Calculated properties

Task: estimate the r2SCAN meta-GGA result for lanthanum ruthenium arsenide (LaRu2As2) (I4/mmm, no. 139).
Answer: energy below which phonons contribute half of the electrical resistivity at 77 K 4.1 meV

Task: estimate the r2SCAN meta-GGA result for intermetallic CaAuAl (Pnma, no. 62).
Answer: energy below which phonons contribute half of the electrical resistivity at 77 K 8.8 meV

Task: estimate the r2SCAN meta-GGA result for Nb3Se2 (I4/mmm).
Answer: energy below which phonons contribute half of the electrical resistivity at 77 K 16 meV

Q: What does r2SCAN meta-GGA give for holmium cadmium germanide (Ho2CdGe2) (P4/mbm, no. 127)?
A: The energy below which phonons contribute half of the electrical resistivity at 77 K is 12 meV.

Task: estimate the r2SCAN meta-GGA result for intermetallic Mg3Ir (P63cm, no. 185).
Answer: energy below which phonons contribute half of the electrical resistivity at 77 K 9.7 meV

Q: What does r2SCAN meta-GGA give for zinc titanium nitride (ZnTi4N3) (P63/mmc, no. 194)?
A: The energy below which phonons contribute half of the electrical resistivity at 77 K is 8.3 meV.

Q: What does PBEsol + SOC give for Cr3Si-type PtNb3?
A: The energy below which phonons contribute half of the electrical resistivity at 77 K is 11 meV.

Q: What does PBEsol + SOC give for B2 GaIr?
A: The energy below which phonons contribute half of the electrical resistivity at 77 K is 9.0 meV.